Computed values

HSE06 hybrid DFT gives rubidium dibromoiodide (RbIBr2) [R-3m, no. 166] a volume of the conventional unit cell (hexagonal axes, Z = 3) of 479.1 Å³. HSE06 hybrid DFT predicts that MgCd2Cu2O5 [Cm, no. 8] (remark: not the ground state) has a unit cell volume of 252.6 Å³, a number of atoms in the cell of 20 and a volume per atom of 12.63 Å³. PET-OMAD-S+D3(BJ) (machine-learned potential) predicts that Hf2As2S [P-3m1] (remark: doubtful: it relaxed to a cell whose proportions differ from the given one's by over 8%) has a volume of the unit cell (Z = 1) of 96.50 Å³ and a volume per atom of 19.30 Å³. LAK predicts that cubic barium yttrium tantalate has a unit cell volume of 620.7 Å³ and a number of atoms in the cell of 40. DFT (PBEsol) predicts that CdCl2-type ferrous chloride has a unit cell volume (hexagonal axes, 9 atoms) of 188.1 Å³. DFT (PBEsol) predicts that Y3Ni2Si2 [Immm] has a unit cell volume (Z = 2) of 273.1 Å³. PET-MAD-S 1.6+D3(BJ) (machine-learned potential) predicts that mercury telluride (HgTe) [P4_2/mnm, no. 136] has a cell volume V of 296.2 Å³ and a number of atoms in the cell of 8. r2SCAN meta-GGA predicts that Pt4Ni3Pd3Cu2 [I4/mmm] (remark: doubtful) has a cell volume (24 atoms) of 325.3 Å³.